Calculations on Ni₂YAsN [Cmcm, No. 63] with DFT (r2SCAN) yield an average volume of yttrium atoms by Bader partitioning of 13.4 Å3, an average volume of nickel atoms by Bader partitioning of 11.8 Å3, an average volume of arsenic atoms by Bader partitioning of 17.6 Å3 and an average volume of nitrogen atoms by Bader partitioning of 12.6 Å3.
With DFT (r2SCAN), we obtain for AgPdTiZr [P4mm, No. 99] an average volume of zirconium atoms by Bader partitioning of 16.3 Å3, an average volume of titanium atoms by Bader partitioning of 14.4 Å3, an average volume of palladium atoms by Bader partitioning of 20.2 Å3 and an average volume of silver atoms by Bader partitioning of 19.8 Å3.
Calculations on gadolinium pyrosilicate [C2/m, No. 12] with DFT (r2SCAN) yield an average volume of gadolinium atoms by Bader partitioning of 15.2 Å3, an average volume of silicon atoms by Bader partitioning of 2.8 Å3 and an average volume of oxygen atoms by Bader partitioning of 16.0 Å3.
Calculations on ZnNi₆B₃ [Cmc2₁, No. 36] with DFT (r2SCAN) yield an average volume of nickel atoms by Bader partitioning of 10.3 Å3, an average volume of zinc atoms by Bader partitioning of 10.8 Å3 and an average volume of boron atoms by Bader partitioning of 7.6 Å3.
Calculations on Ga₃In [Fm-3m, No. 225] with DFT (r2SCAN) yield an average volume of indium atoms by Bader partitioning of 22.0 Å3 and an average volume of gallium atoms by Bader partitioning of 19.8 Å3.
With DFT (r2SCAN), we obtain for PdNi₄Ta [F-43m, No. 216] an average volume of tantalum atoms by Bader partitioning of 13.0 Å3, an average volume of nickel atoms by Bader partitioning of 10.9 Å3 and an average volume of palladium atoms by Bader partitioning of 15.7 Å3.
With r2SCAN+U, we obtain for CeRbFr₂Cl₆ [Fm-3m, No. 225] an average volume of francium atoms by Bader partitioning of 51.2 Å3, an average volume of rubidium atoms by Bader partitioning of 26.3 Å3, an average volume of cerium atoms by Bader partitioning of 19.6 Å3 and an average volume of chlorine atoms by Bader partitioning of 40.1 Å3.
With r2SCAN+rVV10, we obtain for C7H6N2O2S [Pna21] an average volume of carbon atoms by Bader partitioning of 10.2 Å3, an average volume of hydrogen atoms by Bader partitioning of 5.1 Å3, an average volume of oxygen atoms by Bader partitioning of 16.2 Å3, an average volume of nitrogen atoms by Bader partitioning of 11.9 Å3 and an average volume of sulfur atoms by Bader partitioning of 32.2 Å3.
With DFT (r2SCAN), we obtain for CoZrHf₂ [Cmcm, No. 63] an average volume of hafnium atoms by Bader partitioning of 19.6 Å3, an average volume of zirconium atoms by Bader partitioning of 18.2 Å3 and an average volume of cobalt atoms by Bader partitioning of 20.5 Å3.
With r2SCAN+rVV10, we obtain for Rb5LiBi2 [P63/mmc] an average volume of rubidium atoms by Bader partitioning of 37.0 Å3, an average volume of lithium atoms by Bader partitioning of 5.2 Å3 and an average volume of bismuth atoms by Bader partitioning of 88.5 Å3.
Calculations on PdYF₆ [P-1, No. 2] with DFT (r2SCAN) yield an average volume of yttrium atoms by Bader partitioning of 12.6 Å3, an average volume of palladium atoms by Bader partitioning of 12.2 Å3 and an average volume of fluorine atoms by Bader partitioning of 15.6 Å3.
Calculations on BaIr2SnSb [P21/m] with DFT (r2SCAN) yield an average volume of barium atoms by Bader partitioning of 24.3 Å3, an average volume of iridium atoms by Bader partitioning of 25.0 Å3, an average volume of tin atoms by Bader partitioning of 20.4 Å3 and an average volume of antimony atoms by Bader partitioning of 21.8 Å3.
With DFT (r2SCAN), we obtain for GaRu₅W₂B₂ [P4/mbm, No. 127] an average volume of tungsten atoms by Bader partitioning of 14.0 Å3, an average volume of ruthenium atoms by Bader partitioning of 14.5 Å3, an average volume of gallium atoms by Bader partitioning of 10.6 Å3 and an average volume of boron atoms by Bader partitioning of 6.5 Å3.
Calculations on K₂Pt(H₂O₂)(CN)₄ [C2/c, No. 15] with DFT (r2SCAN) yield an average volume of potassium atoms by Bader partitioning of 21.8 Å3, an average volume of platinum atoms by Bader partitioning of 18.8 Å3, an average volume of carbon atoms by Bader partitioning of 11.0 Å3, an average volume of oxygen atoms by Bader partitioning of 15.7 Å3, an average volume of nitrogen atoms by Bader partitioning of 23.0 Å3 and an average volume of hydrogen atoms by Bader partitioning of 1.8 Å3.
With r2SCAN+rVV10, we obtain for PtK₂P₂ [Cmcm, No. 63] an average volume of potassium atoms by Bader partitioning of 22.1 Å3, an average volume of platinum atoms by Bader partitioning of 23.7 Å3 and an average volume of phosphorus atoms by Bader partitioning of 30.4 Å3.
With DFT (r2SCAN), we obtain for Al₃Ta₃B [Fd-3m, No. 227] an average volume of tantalum atoms by Bader partitioning of 15.9 Å3, an average volume of aluminum atoms by Bader partitioning of 15.1 Å3 and an average volume of boron atoms by Bader partitioning of 11.8 Å3.
Calculations on C₁₂H₁₅NO₈S [P2₁, No. 4] with r2SCAN+rVV10 yield an average volume of carbon atoms by Bader partitioning of 7.0 Å3, an average volume of hydrogen atoms by Bader partitioning of 6.6 Å3, an average volume of oxygen atoms by Bader partitioning of 15.8 Å3, an average volume of nitrogen atoms by Bader partitioning of 10.8 Å3 and an average volume of sulfur atoms by Bader partitioning of 5.5 Å3.
With DFT (r2SCAN), we obtain for Zn₂Au₄La₃ [Amm2, No. 38] an average volume of lanthanum atoms by Bader partitioning of 21.9 Å3, an average volume of gold atoms by Bader partitioning of 27.0 Å3 and an average volume of zinc atoms by Bader partitioning of 18.3 Å3.
Calculations on Sn₂AgCaSe₄ [P2/m, No. 10] with r2SCAN+rVV10 yield an average volume of silver atoms by Bader partitioning of 20.6 Å3, an average volume of calcium atoms by Bader partitioning of 13.4 Å3, an average volume of tin atoms by Bader partitioning of 21.6 Å3 and an average volume of selenium atoms by Bader partitioning of 30.3 Å3.
Calculations on K3Sc2NpTe6 [C2/m] with r2SCAN+rVV10 yield an average volume of potassium atoms by Bader partitioning of 22.2 Å3, an average volume of scandium atoms by Bader partitioning of 12.2 Å3, an average volume of neptunium atoms by Bader partitioning of 23.6 Å3 and an average volume of tellurium atoms by Bader partitioning of 48.1 Å3.
Calculations on Ti4C3 [R-3m] with DFT (r2SCAN) yield an average volume of titanium atoms by Bader partitioning of 10.5 Å3 and an average volume of carbon atoms by Bader partitioning of 13.0 Å3.
Calculations on C₁₀H₈I₃N₂Sb [P-1, No. 2] with r2SCAN+rVV10 yield an average volume of nitrogen atoms by Bader partitioning of 14.3 Å3, an average volume of hydrogen atoms by Bader partitioning of 6.4 Å3, an average volume of antimony atoms by Bader partitioning of 22.4 Å3, an average volume of carbon atoms by Bader partitioning of 10.6 Å3 and an average volume of iodine atoms by Bader partitioning of 50.1 Å3.
Calculations on Ag₂SrSe₂ [P-3m1, No. 164] with r2SCAN+rVV10 yield an average volume of silver atoms by Bader partitioning of 21.5 Å3, an average volume of strontium atoms by Bader partitioning of 18.7 Å3 and an average volume of selenium atoms by Bader partitioning of 30.0 Å3.
With r2SCAN+U, we obtain for W₃Bi₁₇O₃₃ [P1, No. 1] an average volume of bismuth atoms by Bader partitioning of 21.0 Å3, an average volume of tungsten atoms by Bader partitioning of 9.9 Å3 and an average volume of oxygen atoms by Bader partitioning of 14.2 Å3.